Simulation summary

formula & symmetry & system & theory & remark & result \\
\hline
Ta$_{4}$C$_{2}$AsP & P$\bar{6}$m2 & - & r²SCAN & - & unscreened intraband plasma energy 5.44 eV; smallest principal value of unscreened ħω_p 5.36 eV; lowest-energy plasmon 22.45 eV; total solar absorptance of an opaque surface 42 %; fraction of daylight transmitted by a 10-nm-thick film 24 %; hyperbolic window width 0.00 eV \\
Ag$_{3}$TlZrS$_{4}$ & P$\bar{4}$3m & lattice parameters set to Ag$_{3}$TlTiS$_{4}$ values & r²SCAN & - & m$_{h}$* (harmonic average over directions) 0.773 m_e; elastic constant C$_{11}$ 73.53 GPa; elastic constant C$_{12}$ 36.02 GPa; elastic constant C$_{44}$ -4.86 GPa \\
NdNiIn$_{4}$ & Cmcm & - & r²SCAN & - & V$_{zz}$ at the Ni nucleus -1.37 ×10²¹ V/m²; asymmetry parameter η of the Ni EFG tensor 0.47; magnitude of the Ni quadrupole coupling constant 5.38 MHz; highest ν$_{NQR}$(Ni) 2.79 MHz \\
Ba5SrS6 & C2/m & - & r²SCAN+rVV10 & - & rms vibrational amplitude of Ba in the a direction at 298 K 0.099 Å; root-mean-square displacement of barium atoms along b at 298 K 0.099 Å; rms displacement of Ba along c at 298 K 0.099 Å; rms vibrational amplitude of Sr in the a direction at 298 K 0.101 Å; root-mean-square displacement of strontium atoms along b at 298 K 0.101 Å; rms displacement of Sr along c at 298 K 0.101 Å \\
triclinic C₁₃H₁₁CdNO₇ & P1̄ & - & r²SCAN+rVV10 shifted to the HSE06 gap & - & direct absorption edge (α = 1 μm⁻¹) 3.95 eV; computed optical absorption onset relative to E$_{g}$ 0.03 eV; direct absorption edge (α = 10 μm⁻¹) 4.04 eV; direct optical absorption coefficient α at λ = 589 nm 0.00 per μm; maximum theoretical PV efficiency for a 0.5-micrometer-thick absorber (direct absorption only) 0.0 % \\
hexagonal cadmium(II) telluride & - & point defect Te$_{\mathrm{Cd}}$ & r²SCAN+rVV10 with HSE06 band edges & - & (-1/-2) double acceptor level above the valence band 1.40 eV; (-1/-2) double acceptor level below the conduction band 0.21 eV \\
C$_{6}$H$_{13}$Cl$_{2}$CoN$_{5}$O$_{4}$ & P$\bar{1}$ & - & HSE06 & - & computed E$_{g}$^dir 3.04 eV \\
Sr$_{8}$InGa$_{2}$ & C2/m & - & r²SCAN & - & shear modulus 12.3 GPa; Young's modulus 30.4 GPa; transverse contraction ratio 0.24; volumetric mass density 3.66 g cm⁻³; bulk modulus under hydrostatic loading 19.0 GPa; universal anisotropy index A^U 0.82 \\
anatase (titanium(IV) oxide) & - & point defect Mg$_{\mathrm{Ti}}$ & HSE06 & the host may rearrange around Mg_Ti(+2) & M$_{tot}$ (q = +2) 2 Bohr magnetons \\
CoPd$_{2}$Se$_{4}$ & Imma & - & r²SCAN & - & average interband contribution to Im(ε) in the 800–2500 nm range 29 \\
CaTi2O4-type magnesium aluminium oxide & - & point defect F$_{\mathrm{O}}$, Wyckoff 4c, x = 0, y = 0.45, z = 0.25, in the chemical potential limit that most favors the defect & r²SCAN with HSE06 band edges & further charges may be stable & charge-state +1 formation energy (E$_{F}$ at the VB maximum) -3.60 eV; charge-state -1 formation energy (E$_{F}$ at the VB maximum) 10.75 eV \\
GeSi$_{2}$O$_{6}$ & C2/c & point defect Al$_{\mathrm{Si}}$, under the most favorable growth conditions for the defect & r²SCAN with HSE06 band edges & further charges may be stable & formation energy (E$_{F}$ = E$_{g}$/2) 0.79 eV \\